First-principles data

1. LaAuIn [Pnma, orthorhombic]: r2SCAN meta-GGA width of hyperbolic range 0.00 eV, mean interband ε2 from 800 to 2500 nm 31
2. Sc3Cu2Zn4 [C2/m, monoclinic]: r2SCAN meta-GGA width of hyperbolic range 0.00 eV, mean interband ε2 from 800 to 2500 nm 43
3. SrCu6Sb4 [P-6, hexagonal]: r2SCAN meta-GGA width of hyperbolic range 0.00 eV, mean interband ε2 from 800 to 2500 nm 52
4. ZrTi [Pmc21, orthorhombic]: r2SCAN meta-GGA width of hyperbolic range 0.00 eV, mean interband ε2 from 800 to 2500 nm 56
5. Sc2ZnSe [Cmcm]: r2SCAN meta-GGA width of hyperbolic range 0.00 eV, mean interband ε2 from 800 to 2500 nm 32
6. BaPd2BiAs [P21/m]: r2SCAN meta-GGA width of hyperbolic range 0.00 eV, mean interband ε2 from 800 to 2500 nm 30
7. PbCl3 [Pmmn, orthorhombic]: r2SCAN+rVV10 width of hyperbolic range 2.67 eV, mean interband ε2 from 800 to 2500 nm 0.02